triclinic Mg<sub>3</sub>Fe<sub>2</sub>O<sub>5</sub> in P-1 / r²SCAN+U / effective mass of electrons 0.40 mₑ
rhombohedral Zr<sub>3</sub>N<sub>2</sub> in R-3c / r2SCAN meta-GGA / ħω_p 3.06 eV / Fermi-surface rms average of v<sub>F</sub> 3.76 ×10⁵ m/s / λ × ρ<sub>0</sub> 21.1 ×10⁻¹⁶ Ω m² / ω<sub>p</sub>,min 2.68 eV / max. plasma freq. 3.71 eV / ρ<sub>0λ</sub> along the best axis 15.1 ×10⁻¹⁶ Ω m²
rhombohedral VWTi<sub>2</sub>C<sub>4</sub> in R-3m / OFR2 / cell volume per atom 9.8 A^3/atom
tetragonal Rb<sub>2</sub>TeBr<sub>6</sub> in I4/m / r²SCAN+rVV10 / Bader volume averaged over Rb sites 29.5 Å^3 / Bader volume averaged over Te sites 19.2 Å^3 / Bader volume averaged over Br sites 38.1 Å^3
monoclinic CsGaS<sub>3</sub> in P2<sub>1</sub>/c / r²SCAN+rVV10 / distance to the convex hull 13 meV/atom / cohesive energy per atom 3.62 eV/atom / mass density 3.51 g/cm^3
cubic AuTi<sub>4</sub>S<sub>8</sub> in F-43m / r2SCAN meta-GGA / unscreened free-carrier plasma energy ħω_p 1.82 eV / energy of the lowest-lying plasmon 19.82 eV / solar-weighted absorptance of an optically thick sample 63 % / daylight transmittance of a 10 nm film 42 % / average imaginary part of the interband relative permittivity (800–2500 nm) 10
monoclinic In<sub>2</sub>Ti<sub>2</sub>O<sub>7</sub> in C2/m, temperature: 600 K / r2SCAN meta-GGA / median MFP of heat-carrying phonons 20 nm / median group velocity v<sub>g</sub> of the heat carriers 2.9 km s⁻¹ / κ-weighted median phonon relaxation time 5.8 ps
SiTe2 in P21/c / HSE06 with spin–orbit coupling / σ/τ (undoped, best-conducting axis, 600 K) 6e-05 ×10¹⁸ per Ω m s / σ/τ (undoped, best-conducting axis, 900 K) 0.0052 ×10¹⁸ per Ω m s / undoped conductivity-to-relaxation-time ratio in the second most conductive principal direction at 600 K 4.4e-05 ×10¹⁸ per Ω m s / undoped conductivity-to-relaxation-time ratio in the second most conductive principal direction at 900 K 0.0035 ×10¹⁸ per Ω m s / undoped conductivity-to-relaxation-time ratio in the third most conductive principal direction at 600 K 3.8e-05 ×10¹⁸ per Ω m s / undoped conductivity-to-relaxation-time ratio in the third most conductive principal direction at 900 K 0.0034 ×10¹⁸ per Ω m s
rhombohedral Bi<sub>6</sub>SeO<sub>12</sub> in R-3, native Bi interstitial / HSE06 hybrid DFT (remark: further charges may be stable) / E(+5/+3) - E<sub>VBM</sub> 0.64 eV / E<sub>CBM</sub> - E(+5/+3) 2.39 eV / E(+3/+1) - E<sub>VBM</sub> 1.04 eV / E<sub>CBM</sub> - E(+3/+1) 1.98 eV
monoclinic Sc<sub>6</sub>SnSe<sub>5</sub> in C2/m / r2SCAN meta-GGA / g(E<sub>F</sub>) 0.52 per eV per atom
orthorhombic SrRhAl<sub>2</sub> in Cmcm / r2SCAN meta-GGA / ε<sub>2</sub> at 0.5 eV excluding the intraband (Drude) term 64 / ε<sub>2</sub> at 0.75 eV excluding the intraband (Drude) term 36 / ε<sub>2</sub> at 1 eV excluding the intraband (Drude) term 26 / ε<sub>2</sub> at 1.25 eV excluding the intraband (Drude) term 23 / ε<sub>2</sub> at 1.5 eV excluding the intraband (Drude) term 13 / ε<sub>2</sub> at 2 eV excluding the intraband (Drude) term 6.7
monoclinic Rb<sub>4</sub>ThMo<sub>4</sub>O<sub>16</sub> in C2/c / r²SCAN shifted to the HSE06 gap / threshold energy for direct absorption of 1 per micrometer 5.27 eV / calculated absorption edge offset above E<sub>g</sub> 0.12 eV / threshold energy for direct absorption of 10 per micrometer 5.66 eV / α<sub>direct</sub> at λ = 589 nm 0.00 per μm / photovoltaic efficiency limit of a 0.5 μm film from direct optical transitions 0.0 %
tetragonal ordered TaVW<sub>0.5</sub>Mo<sub>0.5</sub> in P4mm, using the Ta<sub>2</sub>V<sub>2</sub>WCr cell parameters / DFT (PBEsol) / lowest zone-centre optic mode frequency (negative when imaginary) 52.93 cm⁻¹
orthorhombic WPt in Pmma / r2SCAN meta-GGA / cell volume per atom 15.3 A^3/atom
SrLa8Co4 in I4/m / r2SCAN meta-GGA / net spin moment 0.00 μ_B/atom
NaPuAs2O7 in P1 / r2SCAN meta-GGA / m<sub>h</sub>* along [10−1] 5.0 mₑ